Simulation summary

| Formula | Symmetry | experiment | Theory | Result |
|---|---|---|---|---|
| Ba2Pd6BiP | Pmmn | - | r²SCAN | formation energy relative to the convex hull 32 meV/atom; cohesive energy (E_coh) 4.11 eV atom⁻¹; density of states at the Fermi level 0.45 per eV per atom; bare Sommerfeld coefficient 10.7 mJ/(mol K²); volumetric mass density 8.48 g/cm^3; DFT+SOC formation energy -0.664 eV atom⁻¹ |
| rhombohedral Ba3NaO6Sb | R-3c | - | r²SCAN | entropy of lattice vibrations at 50 K 25 J/(mol K); entropy of lattice vibrations at 100 K 86 J/(mol K); entropy of lattice vibrations at 200 K 197 J/(mol K); entropy of lattice vibrations at 298 K 284 J/(mol K); entropy of lattice vibrations at 600 K 459 J/(mol K); entropy of lattice vibrations at 1000 K 595 J/(mol K) |
| MoIr7 | Fm-3m | - | PBEsol+DMFT | electronic specific-heat coefficient γ 13.824 mJ/(mol K²) |
| triclinic yttrium iridium oxide (Y11Ir5O28) | P1 | - | r²SCAN | formation energy relative to the convex hull 7 meV/atom; cohesive energy (E_coh) 6.43 eV atom⁻¹; density of states at the Fermi level 0.12 per eV per atom; bare Sommerfeld coefficient 12.8 mJ/(mol K²); volumetric mass density 7.09 g/cm^3; DFT+SOC formation energy -2.793 eV atom⁻¹ |
| orthorhombic Ca2Cu3 intermetallic | Cmce | - | r²SCAN | formation energy relative to the convex hull 10 meV/atom; cohesive energy (E_coh) 3.27 eV atom⁻¹; density of states at the Fermi level 0.48 per eV per atom; bare Sommerfeld coefficient 5.65 mJ/(mol K²); volumetric mass density 4.54 g/cm^3 |
| cubic barium nickel uranium oxide (Ba2NiUO6) | Fm-3m | - | r2SCAN+U, quasi-harmonic to first order, at constant pressure, with the electrons' part, if any | constant-pressure heat capacity Cp at 300 K calculated with r2SCAN+U 215 J/(mol K) |
| monoclinic Cd2H2O6S | C2/c | - | r²SCAN | constant-volume heat capacity (Cv, 50 K) 45 J/(mol K); constant-volume heat capacity (Cv, 100 K) 86 J/(mol K); constant-volume heat capacity (Cv, 200 K) 140 J/(mol K); constant-volume heat capacity (Cv, 298 K) 175 J/(mol K); constant-volume heat capacity (Cv, 600 K) 226 J/(mol K); constant-volume heat capacity (Cv, 1000 K) 248 J/(mol K) |
| tetragonal CrW5Pt2 intermetallic | P-4m2 | - | PBEsol+DMFT | electronic specific-heat coefficient γ 26.040 mJ/(mol K²) |
| cubic AsK3Se3 | P213 | - | r2SCAN+rVV10 | entropy of lattice vibrations at 50 K 54.6 J/(mol K); entropy of lattice vibrations at 100 K 130.9 J/(mol K); entropy of lattice vibrations at 200 K 235.9 J/(mol K); entropy of lattice vibrations at 298 K 301.7 J/(mol K); entropy of lattice vibrations at 600 K 421.4 J/(mol K); entropy of lattice vibrations at 1000 K 510.3 J/(mol K) |
| Zn2MnAl3S8 | R-3m | - | r²SCAN | entropy of lattice vibrations at 50 K 20 J/(mol K); entropy of lattice vibrations at 100 K 85 J/(mol K); entropy of lattice vibrations at 200 K 232 J/(mol K); entropy of lattice vibrations at 298 K 347 J/(mol K); entropy of lattice vibrations at 600 K 574 J/(mol K); entropy of lattice vibrations at 1000 K 749 J/(mol K) |
| cubic Co3Ga intermetallic | Fm-3m | - | r²SCAN | formation energy relative to the convex hull 11 meV/atom; cohesive energy (E_coh) 4.34 eV atom⁻¹; density of states at the Fermi level 0.76 per eV per atom; bare Sommerfeld coefficient 7.16 mJ/(mol K²); volumetric mass density 8.96 g/cm^3 |
| tetragonal TiNiAl2 intermetallic | P4/mmm | - | PBEsol+DMFT | electronic specific-heat coefficient γ 5.780 mJ/(mol K²) |
| TiV6Mo2 | C2/m | - | r²SCAN | formation energy relative to the convex hull 26 meV/atom; cohesive energy (E_coh) 4.93 eV atom⁻¹; density of states at the Fermi level 1.21 per eV per atom; bare Sommerfeld coefficient 25.56 mJ/(mol K²); volumetric mass density 7.09 g/cm^3 |
| Sc4NiZn3 | P4/mmm | - | r²SCAN | formation energy relative to the convex hull 4 meV/atom; cohesive energy (E_coh) 3.57 eV atom⁻¹; density of states at the Fermi level 0.72 per eV per atom; bare Sommerfeld coefficient 13.52 mJ/(mol K²); volumetric mass density 5.10 g/cm^3 |
| orthorhombic barium titanium oxide (Ba2Ti2O5) | Pmmm | - | PBEsol+DMFT | electronic specific-heat coefficient γ 21.393 mJ/(mol K²) |
| C15 NpOs2 | - | Sommerfeld coefficient = 92.1 mJ/(mol K²) (paramagnetic state, above Curie temperature of 7.5 K, specific heat) | r²SCAN | formation energy relative to the convex hull 14 meV/atom; cohesive energy (E_coh) 7.05 eV atom⁻¹; density of states at the Fermi level 1.06 per eV per atom; bare Sommerfeld coefficient 7.53 mJ/(mol K²); volumetric mass density 19.03 g/cm^3; DFT+SOC formation energy -0.227 eV atom⁻¹ |